Simulation summary

compound, symmetry, method, result
nickel monosilicide, "Pmmn, no. 59", MS-B86bl, unit-cell volume (4 atoms) 45.48 Å³
CsSiSe3, "P-1, no. 2", HISS+SOC, unit-cell volume (10 atoms) 343.7 Å³
Ti2TaW3, "Cmmm, no. 65", EAM (force field), unit-cell volume 200.0 Å³; number of formula units Z 2
lead uranate, "Pbcm, no. 57", r2SCAN, unit-cell volume 367.7 Å³; number of atoms in the cell 24
Hf2Al3C4, "P63/mmc, no. 194", r2SCAN, unit-cell volume (Z = 2) 210.6 Å³
Y2In3AlN6, "Cm, no. 8", r2SCAN, unit-cell volume 308.4 Å³; number of formula units Z 2; volume per atom 12.85 Å³
Pt2TiTeSe5, "Cm, no. 8", WC, unit-cell volume (Z = 2) 392.4 Å³
Ca3Pd7B2, "R-3m, no. 166", r2SCAN, "unit-cell volume (hexagonal axes, Z = 3) 596.2 Å³"
PdCu5Sn2, "Pm, no. 6", SevenNet-0 (machine-learned potential), unit-cell volume 118.5 Å³; number of formula units Z 1; volume per atom 14.81 Å³
KNaWF6, "P-31c, no. 163", r2SCAN+U, unit-cell volume 311.2 Å³; number of formula units Z 2; volume per atom 17.29 Å³
MoTi2SiC4, "P3m1, no. 156", HSE06, unit-cell volume 97.20 Å³; number of atoms in the cell 8
TbMoO4F, "P21/c, no. 14", r2SCAN, unit-cell volume 394.8 Å³; number of atoms in the cell 28
hafnium(IV) silicate, "P-4m2, no. 115", PET-OMAD-S (machine-learned potential), unit-cell volume 59.78 Å³; number of atoms in the cell 6
LiMgPtSb, "F-43m, no. 216", PET-MAD-S 1.6 (machine-learned potential), unit-cell volume (Z = 4) 271.2 Å³; volume per atom 16.95 Å³
Ti2VSiP5, "P4/nmm, no. 129", r2SCAN+rVV10, unit-cell volume 235.8 Å³; number of formula units Z 2
Cs2Ag2TiS4, "P42/mcm, no. 132", r2SCAN+rVV10, unit-cell volume (Z = 2) 490.3 Å³